r2SCAN+rVV10 run on Li3Rh4AgCd4Sn4 (P-42m) finished: volume = 16.8 Å³ per atom
r2SCAN run on K2Zn(H2P2O7)2·2H2O (P-1) finished: elastic constant (C11) = 68.0 GPa, elastic constant (C12) = 10.3 GPa, elastic constant (C13) = 6.1 GPa, elastic constant (C22) = 55.8 GPa, elastic constant (C23) = 16.0 GPa, elastic constant (C33) = 54.0 GPa
r2SCAN shifted to the HSE06 gap with spin–orbit coupling run on AgBiCdF6 (P-6) finished: onset of direct absorption at 1 per μm = 4.65 eV, calculated onset above band gap = 0.20 eV, onset of direct absorption at 10 per μm = 5.52 eV, direct absorption at 589 nm = 0.00 per μm, efficiency of an ideal solar cell 0.5 μm thick by direct absorption = 0.0 %
r2SCAN run on ScMgSn (P6_3/mmc) finished: wavelength (dip in reflectance) = 520 nm, reflectance (dip in reflectance) = 44 %
r2SCAN run on AgBiF5 (C2/c) finished: nearest neighbours (Ag–F) = 2.06 Å, nearest neighbours (Bi–F) = 2.20 Å
r2SCAN run on Rb2K2BeAsP (R3m), -2% uniaxial strain along [11-20] finished: lowest optical phonon at the zone centre (negative if imaginary) = 38.07 cm⁻¹, mean electronic relative permittivity = 4.118, long-wavelength refractive index (mean over directions) = 2.029
Meep, on r2SCAN run on Sc4MgRu3 (Im-3m) finished: wire grid's extinction ratio at 365 nm = 35.8 dB, wire grid's transmittance at 365 nm = 65 %
r2SCAN run on CaLaPtAu (F-43m) finished: absorption of a small sphere in water (400 to 700 nm) = 22 μm²/μm³, absorption of a small sphere in water (700 to 1350 nm) = 11 μm²/μm³
r2SCAN with HSE06 band edges run on Cu2Ga2Se3S (C2), F_S center finished: transition level above valence band (+1/-1) = 1.09 eV, transition level below conduction band (+1/-1) = 0.45 eV
r2SCAN+rVV10 with HSE06 band edges run on cesium zirconium chloride (110) (Fm-3m)/zinc telluride (110) (F-43m) heterojunction finished: valence offset (film less substrate) = -2.81 eV, conduction offset (film less substrate) = 0.08 eV
r2SCAN run on Ag4SbSe (P4/mmm) finished: plasma frequency = 3.66 eV, rms Fermi velocity = 8.30 ×10⁵ m/s, resistivity times mean free path = 31.2 ×10⁻¹⁶ Ω m², lowest plasma frequency = 1.92 eV, highest plasma frequency = 4.27 eV, resistivity times mean free path along best axis = 23.1 ×10⁻¹⁶ Ω m²
r2SCAN run on SrIrIn3 (Pnma) finished: states at Fermi level with spin-orbit coupling = 0.53 per eV per atom
r2SCAN run on ZrRhAs (F-43m) finished: vibrational free energy (50 K) = 33 meV/atom, vibrational free energy (100 K) = 30 meV/atom, vibrational free energy (200 K) = 14 meV/atom, vibrational free energy (298 K) = -13 meV/atom, vibrational free energy (600 K) = -139 meV/atom, vibrational free energy (1000 K) = -365 meV/atom
r2SCAN+U+rVV10 run on ZnCr2F12 (P-1) finished: shear modulus = 18.4 GPa, Young's modulus = 45.4 GPa, Poisson ratio = 0.23, density = 3.75 g/cm³, hydrostatic bulk modulus = 27.1 GPa, universal anisotropy index = 0.50
PBEsol run on Hf5TiS6 (P-62m), +2% biaxial strain in the (0001) plane finished: lowest optical phonon at the zone centre (negative if imaginary) = 121.9 cm⁻¹
r2SCAN run on CsCl-type cesium bromide finished: electronic permittivity = 2.86 [measured: electronic permittivity 2.78 (CsCl structure, 290 K)]
r2SCAN+rVV10 run on zinc sulfide (110) (F-43m)/lutetium tantalate (010) (P2/c) junction finished: work of separation = 0.50 J/m², shortest distance across = 2.10 Å, interface dipole = 0.47 eV
r2SCAN run on SnGeS2 (P2_1), (100) face finished: surface energy = 0.29 J/m²
r2SCAN+rVV10 run on Sc2N (R-3m), (0001) face finished: surface energy = 1.63 J/m²
r2SCAN run on Na4Er3BiS8 (R-3m) finished: distance to the next valence band = 0.47 eV
HSE06 run on Fr3Mn2I8 (R-3m) finished: calculated gap of one spin = 4.53 eV
r2SCAN with HSE06 band edges run on Cu2TiTe3 (C2/m), N_Te center, site 4i at 0.09 0 0.83, in the growth that favours it most finished: formation energy with Fermi level in mid gap = 1.86 eV
r2SCAN run on La3Ag2Sn (Cmmm) finished: unscreened plasma energy of free electrons = 3.31 eV, least unscreened plasma energy over polarisations = 3.07 eV, lowest plasmon = 11.23 eV, plasmonic quality −ε1/ε2 at 633 nm = 0.17, sunlight absorbed by an opaque piece = 44 %, daylight through a 10 nm film = 32 %
r2SCAN run on YNi3Cu2 (P6/mmm) finished: shear modulus = 67.5 GPa, Young's modulus = 176 GPa, Poisson ratio = 0.31, density = 7.95 g/cm³, hydrostatic bulk modulus = 151 GPa, universal anisotropy index = 0.08